First-principles data

Calculations on holes in Ba3Cu2Sc2O5S2 [I4/mmm, No. 139] with HSE06+SOC yield a Seebeck coefficient at 900 K (doping 1e+18 per cm³) of 699 μV/K, a Seebeck coefficient at 900 K (doping 1e+19 per cm³) of 500 μV/K, a Seebeck coefficient at 900 K (doping 1e+20 per cm³) of 302 μV/K and a Seebeck coefficient at 900 K (doping 1e+21 per cm³) of 114 μV/K.

Calculations on electrons in BaYCuSeS2 [Cmcm] with r²SCAN+SOC yield a Seebeck coefficient at 900 K (doping 1e+18 per cm³) of -597 μV/K, a Seebeck coefficient at 900 K (doping 1e+19 per cm³) of -400 μV/K, a Seebeck coefficient at 900 K (doping 1e+20 per cm³) of -209 μV/K and a Seebeck coefficient at 900 K (doping 1e+21 per cm³) of -66 μV/K.

With HSE06+SOC, we obtain for electrons in AgNbO(SeO3)2 [Cmcm] a Seebeck coefficient at 900 K (doping 1e+18 per cm³) of -779 μV/K, a Seebeck coefficient at 900 K (doping 1e+19 per cm³) of -580 μV/K, a Seebeck coefficient at 900 K (doping 1e+20 per cm³) of -383 μV/K and a Seebeck coefficient at 900 K (doping 1e+21 per cm³) of -190 μV/K.

With r²SCAN+SOC, we obtain for electrons in CuBe2 [Fd-3m, No. 227] (remark: The undoped crystal's own electrons and holes change the coefficient by 10 μV/K or more up to 10²¹ per cm³ at 300 K, up to 10²¹ at 600 K and up to 10²¹ at 900 K, and the second set's often at heavier doping and lower temperature too. Those values hang on the overlap, and on giving electrons and holes the same relaxation time. r2SCAN can close a real gap) a Seebeck coefficient at 900 K (doping 1e+18 per cm³) of -1 μV/K, a Seebeck coefficient at 900 K (doping 1e+19 per cm³) of -1 μV/K, a Seebeck coefficient at 900 K (doping 1e+20 per cm³) of -1 μV/K and a Seebeck coefficient at 900 K (doping 1e+21 per cm³) of -2 μV/K.

Calculations on holes in AgZnInF6 [P-31c, No. 163] with r²SCAN+SOC (remark: The holes are so heavy that they may hop rather than move in bands, which the calculation assumes) yield a Seebeck coefficient at 900 K (doping 1e+18 per cm³) of 867 μV/K, a Seebeck coefficient at 900 K (doping 1e+19 per cm³) of 669 μV/K, a Seebeck coefficient at 900 K (doping 1e+20 per cm³) of 470 μV/K and a Seebeck coefficient at 900 K (doping 1e+21 per cm³) of 270 μV/K.

Calculations on electrons in GaGeS [R-3m, No. 166] with HSE06+SOC yield a Seebeck coefficient at 900 K (doping 1e+18 per cm³) of -354 μV/K, a Seebeck coefficient at 900 K (doping 1e+19 per cm³) of -242 μV/K and a Seebeck coefficient at 900 K (doping 1e+20 per cm³) of -119 μV/K.

With HSE06+SOC, we obtain for electrons in FeOCl-type TiNBr a Seebeck coefficient at 900 K (doping 1e+18 per cm³) of -582 μV/K, a Seebeck coefficient at 900 K (doping 1e+19 per cm³) of -384 μV/K, a Seebeck coefficient at 900 K (doping 1e+20 per cm³) of -187 μV/K and a Seebeck coefficient at 900 K (doping 1e+21 per cm³) of -39 μV/K.

Calculations on electrons in ZnSn2O5 [Cmcm, No. 63] with r²SCAN+SOC yield a Seebeck coefficient at 900 K (doping 1e+18 per cm³) of -460 μV/K, a Seebeck coefficient at 900 K (doping 1e+19 per cm³) of -266 μV/K and a Seebeck coefficient at 900 K (doping 1e+20 per cm³) of -104 μV/K.

With r²SCAN+SOC, we obtain for holes in BaZn(CO3)2 [R-3] (remark: The holes are so heavy that they may hop rather than move in bands, which the calculation assumes) a Seebeck coefficient at 900 K (doping 1e+18 per cm³) of 903 μV/K, a Seebeck coefficient at 900 K (doping 1e+19 per cm³) of 705 μV/K, a Seebeck coefficient at 900 K (doping 1e+20 per cm³) of 506 μV/K and a Seebeck coefficient at 900 K (doping 1e+21 per cm³) of 307 μV/K.

With r²SCAN+SOC, we obtain for electrons in NaBe4SbO7 [P63mc] a Seebeck coefficient at 900 K (doping 1e+18 per cm³) of -642 μV/K, a Seebeck coefficient at 900 K (doping 1e+19 per cm³) of -445 μV/K, a Seebeck coefficient at 900 K (doping 1e+20 per cm³) of -255 μV/K and a Seebeck coefficient at 900 K (doping 1e+21 per cm³) of -92 μV/K.

With r²SCAN+SOC, we obtain for holes in Ag3PS4 [Pmn2_1, No. 31] a Seebeck coefficient at 900 K (doping 1e+18 per cm³) of 683 μV/K, a Seebeck coefficient at 900 K (doping 1e+19 per cm³) of 485 μV/K, a Seebeck coefficient at 900 K (doping 1e+20 per cm³) of 292 μV/K and a Seebeck coefficient at 900 K (doping 1e+21 per cm³) of 126 μV/K.

With HSE06+SOC, we obtain for electrons in HgCdTe2 [P3m1, No. 156] a Seebeck coefficient at 900 K (doping 1e+18 per cm³) of -188 μV/K and a Seebeck coefficient at 900 K (doping 1e+19 per cm³) of -117 μV/K.

Calculations on electrons in ZrAl8C7 [R-3m] with r²SCAN+SOC (remark: The undoped crystal's own electrons and holes change the coefficient by 10 μV/K or more up to 10²⁰ per cm³ at 300 K, up to 10²⁰ at 600 K and up to 10²⁰ at 900 K, and the second set's often at heavier doping and lower temperature too. Those values hang on the overlap, and on giving electrons and holes the same relaxation time. r2SCAN can close a real gap. HSE06 gives these bands a gap of 0.30 eV) yield a Seebeck coefficient at 900 K (doping 1e+18 per cm³) of -61 μV/K, a Seebeck coefficient at 900 K (doping 1e+19 per cm³) of -62 μV/K, a Seebeck coefficient at 900 K (doping 1e+20 per cm³) of -70 μV/K and a Seebeck coefficient at 900 K (doping 1e+21 per cm³) of -58 μV/K.

With r²SCAN+SOC, we obtain for holes in LaBN2 [P-1, No. 2] a Seebeck coefficient at 900 K (doping 1e+18 per cm³) of 778 μV/K, a Seebeck coefficient at 900 K (doping 1e+19 per cm³) of 579 μV/K, a Seebeck coefficient at 900 K (doping 1e+20 per cm³) of 382 μV/K and a Seebeck coefficient at 900 K (doping 1e+21 per cm³) of 190 μV/K.

Calculations on electrons in Rb5InPb8 [R-3m, No. 166] with r²SCAN+SOC (remark: The undoped crystal's own electrons and holes change the coefficient by 10 μV/K or more up to 10¹⁹ per cm³ at 600 K and up to 10²⁰ at 900 K, and the second set's often at heavier doping and lower temperature too. Those values hang on the gap, and on giving electrons and holes the same relaxation time. r2SCAN usually makes a gap too narrow. HSE06 gives these bands a gap of 0.50 eV) yield a Seebeck coefficient at 900 K (doping 1e+19 per cm³) of -58 μV/K, a Seebeck coefficient at 900 K (doping 1e+20 per cm³) of -236 μV/K and a Seebeck coefficient at 900 K (doping 1e+21 per cm³) of -92 μV/K.

With HSE06+SOC, we obtain for electrons in PtS4F [P-1, No. 2] a Seebeck coefficient at 900 K (doping 1e+18 per cm³) of -768 μV/K, a Seebeck coefficient at 900 K (doping 1e+19 per cm³) of -570 μV/K, a Seebeck coefficient at 900 K (doping 1e+20 per cm³) of -373 μV/K and a Seebeck coefficient at 900 K (doping 1e+21 per cm³) of -184 μV/K.

With HSE06+SOC, we obtain for electrons in Ba3SrY2Sb2O12 [R3] a Seebeck coefficient at 900 K (doping 1e+18 per cm³) of -550 μV/K, a Seebeck coefficient at 900 K (doping 1e+19 per cm³) of -356 μV/K, a Seebeck coefficient at 900 K (doping 1e+20 per cm³) of -189 μV/K and a Seebeck coefficient at 900 K (doping 1e+21 per cm³) of -87 μV/K.

Calculations on holes in triclinic Mg2B2O5 with HSE06+SOC yield a Seebeck coefficient at 900 K (doping 1e+18 per cm³) of 819 μV/K, a Seebeck coefficient at 900 K (doping 1e+19 per cm³) of 620 μV/K, a Seebeck coefficient at 900 K (doping 1e+20 per cm³) of 422 μV/K and a Seebeck coefficient at 900 K (doping 1e+21 per cm³) of 222 μV/K.

Calculations on holes in Sr2GeTe2S2 [P2_1/m, No. 11] with HSE06+SOC yield a Seebeck coefficient at 900 K (doping 1e+18 per cm³) of 533 μV/K, a Seebeck coefficient at 900 K (doping 1e+19 per cm³) of 363 μV/K, a Seebeck coefficient at 900 K (doping 1e+20 per cm³) of 182 μV/K and a Seebeck coefficient at 900 K (doping 1e+21 per cm³) of 56 μV/K.

Calculations on holes in CaB2C2 [I4/mcm, No. 140] with HSE06+SOC yield a Seebeck coefficient at 900 K (doping 1e+18 per cm³) of 563 μV/K, a Seebeck coefficient at 900 K (doping 1e+19 per cm³) of 530 μV/K, a Seebeck coefficient at 900 K (doping 1e+20 per cm³) of 337 μV/K and a Seebeck coefficient at 900 K (doping 1e+21 per cm³) of 164 μV/K.

Calculations on electrons in Zr(AsO4)F [C2/m, No. 12] with HSE06+SOC yield a Seebeck coefficient at 900 K (doping 1e+18 per cm³) of -834 μV/K, a Seebeck coefficient at 900 K (doping 1e+19 per cm³) of -635 μV/K, a Seebeck coefficient at 900 K (doping 1e+20 per cm³) of -437 μV/K and a Seebeck coefficient at 900 K (doping 1e+21 per cm³) of -242 μV/K.

With r²SCAN+SOC, we obtain for electrons in NdCuOTe [P4/nmm, No. 129] a Seebeck coefficient at 900 K (doping 1e+18 per cm³) of -752 μV/K, a Seebeck coefficient at 900 K (doping 1e+19 per cm³) of -555 μV/K, a Seebeck coefficient at 900 K (doping 1e+20 per cm³) of -358 μV/K and a Seebeck coefficient at 900 K (doping 1e+21 per cm³) of -168 μV/K.

Calculations on holes in MgSc2O4 [Fd-3m, No. 227] with HSE06+SOC yield a Seebeck coefficient at 900 K (doping 1e+18 per cm³) of 871 μV/K, a Seebeck coefficient at 900 K (doping 1e+19 per cm³) of 673 μV/K, a Seebeck coefficient at 900 K (doping 1e+20 per cm³) of 475 μV/K and a Seebeck coefficient at 900 K (doping 1e+21 per cm³) of 278 μV/K.

With HSE06+SOC, we obtain for electrons in Sr4LaO(BO3)3 [Cm] a Seebeck coefficient at 900 K (doping 1e+18 per cm³) of -567 μV/K, a Seebeck coefficient at 900 K (doping 1e+19 per cm³) of -370 μV/K, a Seebeck coefficient at 900 K (doping 1e+20 per cm³) of -185 μV/K and a Seebeck coefficient at 900 K (doping 1e+21 per cm³) of -58 μV/K.

Calculations on electrons in SmTaO4 [P2/c] with HSE06 yield a Seebeck coefficient at 900 K (doping 1e+18 per cm³) of -751 μV/K, a Seebeck coefficient at 900 K (doping 1e+19 per cm³) of -552 μV/K, a Seebeck coefficient at 900 K (doping 1e+20 per cm³) of -355 μV/K and a Seebeck coefficient at 900 K (doping 1e+21 per cm³) of -169 μV/K.

With HSE06+SOC, we obtain for electrons in GeB4O7 [Pmn2_1, No. 31] a Seebeck coefficient at 900 K (doping 1e+18 per cm³) of -617 μV/K, a Seebeck coefficient at 900 K (doping 1e+19 per cm³) of -419 μV/K, a Seebeck coefficient at 900 K (doping 1e+20 per cm³) of -227 μV/K and a Seebeck coefficient at 900 K (doping 1e+21 per cm³) of -75 μV/K.

Calculations on holes in half-Heusler HfIrSb with HSE06+SOC yield a Seebeck coefficient at 900 K (doping 1e+18 per cm³) of 646 μV/K, a Seebeck coefficient at 900 K (doping 1e+19 per cm³) of 449 μV/K, a Seebeck coefficient at 900 K (doping 1e+20 per cm³) of 259 μV/K and a Seebeck coefficient at 900 K (doping 1e+21 per cm³) of 116 μV/K.

With r²SCAN+SOC, we obtain for holes in Na2ZnGeO4 [Pc, No. 7] (remark: The holes are so heavy that they may hop rather than move in bands, which the calculation assumes) a Seebeck coefficient at 900 K (doping 1e+18 per cm³) of 887 μV/K, a Seebeck coefficient at 900 K (doping 1e+19 per cm³) of 689 μV/K, a Seebeck coefficient at 900 K (doping 1e+20 per cm³) of 490 μV/K and a Seebeck coefficient at 900 K (doping 1e+21 per cm³) of 293 μV/K.

Calculations on electrons in Zn2SiS4 [I-42m, No. 121] with r²SCAN+SOC yield a Seebeck coefficient at 900 K (doping 1e+18 per cm³) of -552 μV/K, a Seebeck coefficient at 900 K (doping 1e+19 per cm³) of -358 μV/K, a Seebeck coefficient at 900 K (doping 1e+20 per cm³) of -200 μV/K and a Seebeck coefficient at 900 K (doping 1e+21 per cm³) of -119 μV/K.

With HSE06+SOC, we obtain for electrons in Ge2Ta2O7 [Cmc2_1, No. 36] a Seebeck coefficient at 900 K (doping 1e+18 per cm³) of -644 μV/K, a Seebeck coefficient at 900 K (doping 1e+19 per cm³) of -446 μV/K, a Seebeck coefficient at 900 K (doping 1e+20 per cm³) of -252 μV/K and a Seebeck coefficient at 900 K (doping 1e+21 per cm³) of -96 μV/K.

With HSE06+SOC, we obtain for electrons in defect chalcopyrite CdGa2Se4 [I-4, No. 82] a Seebeck coefficient at 900 K (doping 1e+18 per cm³) of -417 μV/K, a Seebeck coefficient at 900 K (doping 1e+19 per cm³) of -226 μV/K and a Seebeck coefficient at 900 K (doping 1e+20 per cm³) of -84 μV/K.

With r²SCAN+SOC, we obtain for electrons in LiSi2B [P4_2/nmc, No. 137] a Seebeck coefficient at 900 K (doping 1e+18 per cm³) of -766 μV/K, a Seebeck coefficient at 900 K (doping 1e+19 per cm³) of -572 μV/K, a Seebeck coefficient at 900 K (doping 1e+20 per cm³) of -374 μV/K and a Seebeck coefficient at 900 K (doping 1e+21 per cm³) of -182 μV/K.